Calculated properties

r2SCAN meta-GGA predicts that CPSb2Zr4 (P-3m1) has an asymmetry parameter η of the P EFG tensor of 0.00.
r2SCAN meta-GGA gives Cu3TiS4 (copper titanium sulfide) (P-43m) an asymmetry parameter η of the S EFG tensor of 0.00, a S quadrupolar coupling constant CQ (absolute value) of 5.54 MHz and a highest S NQR frequency of 2.77 MHz.
r2SCAN meta-GGA predicts that the Co-Pd-Pt compound Co2Pd2Pt5 (P-1) has an asymmetry parameter η of the Pd EFG tensor of 0.38.
r2SCAN meta-GGA predicts that the Ta-Rh-Pt compound TaRhPt2 (P4/mmm) has an asymmetry parameter η of the Ta EFG tensor of 0.00, an EFG Vzz (Rh) of -4.71 ×10²¹ V/m² and an asymmetry parameter η of the Rh EFG tensor of 0.00.
r2SCAN meta-GGA predicts that the Mo-Fe-Rh-Pt compound MoFeRhPt (I-4m2) has an asymmetry parameter η of the Mo EFG tensor of 0.00, an EFG Vzz (Fe) of 2.50 ×10²¹ V/m² and an asymmetry parameter η of the Fe EFG tensor of 0.00.
r2SCAN meta-GGA predicts that CoIr (P4/mmm) has an asymmetry parameter η of the Co EFG tensor of 0.00.
r2SCAN meta-GGA predicts that CuHf2S4 (Fd-3m) has an asymmetry parameter η of the S EFG tensor of 0.00, a S quadrupolar coupling constant CQ (absolute value) of 4.08 MHz and a highest S NQR frequency of 2.04 MHz.
r2SCAN meta-GGA predicts that Cs3PbHg2F9 (P-3m1) has an asymmetry parameter η of the Pb EFG tensor of 0.00.
r2SCAN meta-GGA predicts that Sc2WRu5Si2 (scandium tungsten ruthenium silicide) (P4/mbm) has an asymmetry parameter η of the Si EFG tensor of 0.30.
r2SCAN meta-GGA gives the Hf-Nb-Au compound HfNb2Au6 (R-3m) an asymmetry parameter η of the Nb EFG tensor of 0.00.